Ti3S3Se2Te (space group R3) was studied in r²SCAN+D3(BJ), where its unit cell volume (hexagonal axes, Z = 3) equals 580.4 Å³. WLa6O12 (space group R-3) was studied in HSE06, where its cell volume (hexagonal axes) equals 907.4 Å³, its number of atoms in the cell equals 57 and its volume per atom equals 15.92 Å³. In3CuP2Te2 (space group P-4m2) was studied in HSE06, where its cell volume equals 223.9 Å³, its number of atoms in the cell equals 8 and its volume per atom equals 27.99 Å³. Al2In2N3P (space group Cm) was studied in HSE03, where its unit cell volume (Z = 2) equals 240.6 Å³. W2NiCoP4 (space group P-3m1) was studied in PET-OMat-S (machine-learned potential), where its volume of the unit cell equals 107.4 Å³, its number of formula units Z equals 1 and its volume per atom equals 13.42 Å³. Within r²SCANh, RuTiCuO6 (space group Cmmm) is found to have a unit cell volume (Z = 4) of 363.6 Å³. Within r²SCAN+rVV10, CaSn2Br6 (space group C2/m) is found to have a conventional cell volume of 556.4 Å³, a number of formula units Z of 2 and a volume per atom of 30.91 Å³. Within r2SCAN, Li2As (space group Fm-3m) is found to have a unit cell volume (Z = 4) of 219.6 Å³. BiSbSe3 (space group Cm) was studied in PBE+D3(BJ), where its cell volume V (Z = 4) equals 535.7 Å³. Al3PtY3Si2 (space group P-62m) was studied in r2SCAN, where its unit cell volume equals 174.0 Å³ and its number of formula units Z equals 1. Within r2SCAN, AlGeSbO6 (space group P4_2nm) is found to have a volume of the unit cell (18 atoms) of 177.8 Å³. Within r2SCAN, Sn2La4O (space group I4/mmm) is found to have a cell volume V of 418.8 Å³ and a number of atoms in the cell of 14. SnGaAgSe4 (space group I-4) was studied in r2SCAN, where its unit cell volume equals 385.4 Å³ and its number of formula units Z equals 2. Within MS1, delta-SnAu is found to have a cell volume of 89.26 Å³ and a number of atoms in the cell of 4. Within SevenNet-l3i5 (machine-learned potential), CsCl-type CsBr is found to have a unit cell volume of 84.87 Å³ and a number of atoms in the cell of 2. Cu4Co3Fe3 (space group P3m1) was studied in EAM (force field), where its cell volume V (Z = 1) equals 116.6 Å³ and its volume per atom equals 11.66 Å³. PdRb2S3 (space group C2/c) was studied in optB86b-vdW, where its unit cell volume (24 atoms) equals 663.4 Å³ and its volume per atom equals 27.64 Å³. NiPdGeSi (space group Pmn2_1) was studied in PBEsol, where its cell volume equals 111.1 Å³, its number of atoms in the cell equals 8 and its volume per atom equals 13.88 Å³. Bi6PrTe (space group Pm) was studied in r2SCAN, where its conventional cell volume equals 551.5 Å³ and its number of atoms in the cell equals 16. Within HSE06, Be2MgSe3 (space group Cc) is found to have a unit cell volume (24 atoms) of 475.2 Å³. Within r2SCAN, BeB2O3F2 (space group R3) is found to have a unit cell volume (hexagonal axes, 24 atoms) of 198.5 Å³ and a volume per atom of 8.270 Å³. SbSCl (space group C2/m) was studied in rVV10, where its unit cell volume (12 atoms) equals 311.8 Å³. Within HSE06, SnBa3S4 (space group Pmm2) is found to have a unit cell volume of 250.2 Å³, a number of atoms in the cell of 8 and a volume per atom of 31.28 Å³. GeAs (space group Cm) was studied in r²SCAN+D4, where its volume of the conventional unit cell equals 486.2 Å³ and its number of formula units Z equals 10.